First-principles data

KTlSe [R3m] / at 0 K, r²SCAN+rVV10 / largest linear electro-optic coefficient at constant strain: 11.75 pm/V / maximum clamped electro-optic figure of merit n³r: 163.6 pm/V / constant-strain n³r normalised by the permittivity along the field for the most favourable direction: 16.50 pm/V
MgCdZnMoO6 [R3] / DFT-PBEsol / θD from the mean sound velocity: 487.2 K
Mg5Ga2Bi [I4/mcm] / DFT-r2SCAN / average QTAIM charge of Mg: 1.47 e / average QTAIM charge of Ga: -2.46 e / average QTAIM charge of Bi: -2.41 e
CuPt-ordered Ga2AsP [R3m] / r²SCAN+SOC / ratio of a-axis electrical conductivity to relaxation time at 900 K without doping: 0.0016 ×10¹⁸ per Ω m s / c-axis electrical conductivity per relaxation time σ/τ of the undoped material at 900 K: 0.00094 ×10¹⁸ per Ω m s
B4P2AsSb [P3m1] / DFT-HSE06 / calculated minimum direct band gap: 1.802 eV
PtSn3S8 [R-3m] / r²SCAN+rVV10 / energy above the convex hull: 15 meV/atom / atomization energy per atom: 3.94 eV/atom / mass per unit volume: 4.97 g/cc / formation energy with SOC: -0.506 eV/atom
BaFe2O4 [P6_322] / r²SCAN+U / energy above the convex hull: 31 meV/atom / mass per unit volume: 4.56 g/cc [expt.: BaFe2O4 (hexagonal, P63/mmc): density = 4.78 g/cm³ (298 K, X-ray)]
BaIn2Te2Se2 [C2] / MACE-MPA-0 (machine-learned potential) / bulk modulus B0: 21 GPa
cubic lithium telluride (111)/tetragonal tellurium dioxide (100) interface / r²SCAN+rVV10 / work of separation (WoS): 1.08 J/m^2 / minimum atom–atom distance between film and substrate: 1.87 Å / interfacial dipole shift: 0.101 eV
Mg4BiSbN [Cmcm] / DFT-r2SCAN / Bi-site Vzz: -8.13 ×10²¹ V/m² / electric field gradient asymmetry η at the bismuth nucleus: 0.78 / Bi NQCC (absolute value): 83.0 MHz / frequency of the uppermost Bi NQR line: 13.1 MHz / Sb-site Vzz: -3.52 ×10²¹ V/m² / electric field gradient asymmetry η at the antimony nucleus: 0.63
Hf2ZrN2 [R-3m] / DFT-r2SCAN / density of electronic states g(E) within roughly 0.2 eV on either side of the Fermi level: 0.287 states/eV per atom / intraband plasma frequency ωp (isotropic average): 3.491 eV / in-plane Drude plasma frequency: 3.059 eV / c-axis unscreened plasma energy: 4.226 eV / bulk resistivity × MFP, directional mean: 20.87 10⁻¹⁶ Ω m² / resistivity–mean free path product in the basal plane: 24.79 10⁻¹⁶ Ω m²
CaRh2Al2 [P4/mbm], (100) surface, 3.7 Å film / DFT-HSE06 / density of electronic states g(E) within roughly 0.2 eV on either side of the Fermi level: 0.331 states/eV per atom